DFT-r2SCAN gives Eu5B3O9Cl in C222_1 a net spin moment of 1.94 μ_B/atom.
r2SCAN+rVV10 predicts that BeAg2SiS4 in Pc has a net spin moment of 0.00 μ_B/atom.
optB86b-vdW predicts that PbSeO3 in P2_1/m has a net spin moment of 0.00 μ_B/atom.
r2SCAN+U gives PuMgSr2O6 in P2_1/c a net spin moment of 0.20 μ_B/atom.
r2SCAN+rVV10 predicts that Cs2U3Se8 in C2/m has a net spin moment of 0.15 μ_B/atom.
DFT-PBEsol gives RhTaHf3 in I4mm a net spin moment of 0.00 μ_B/atom.
DFT-r2SCAN predicts that RuUSb2 in P4/nmm has a net spin moment of 0.00 μ_B/atom.
r2SCAN+U predicts that Ti4CaO8 in P-1 has a net spin moment of 0.00 μ_B/atom.